Computed values

Fe1 In1 Na2 O4 (#10); r2SCAN; cell volume: 91.76 Å³; number of atoms in the cell: 8
P2-type sodium cobalt oxide; PET-OMat-S (machine-learned potential); unit cell volume: 77.15 Å³; number of atoms in the cell: 8
Nb1 O4 Ta1 (#113); CHGNet 0.3.0 (machine-learned potential); unit cell volume: 145.9 Å³; number of formula units Z: 2; volume per atom: 12.16 Å³
Ag1 Al4 (#139); r2SCAN; cell volume V: 161.2 Å³; number of atoms in the cell: 10
Ba1 Ca1 O6 Sn2 (#25); rigid-ion Morse (force field); cell volume V: 135.0 Å³; number of atoms in the cell: 10; volume per atom: 13.50 Å³
Cs3EuAlTe4 (P1); PBE; unit cell volume (Z = 1): 463.6 Å³
C1 Mo1 N1 Ta1 (#156); PBEsol; unit cell volume: 84.19 Å³; number of atoms in the cell: 8
Hf1 N5 Y4 (#71); r2SCAN; conventional cell volume: 277.8 Å³; number of atoms in the cell: 20; volume per atom: 13.89 Å³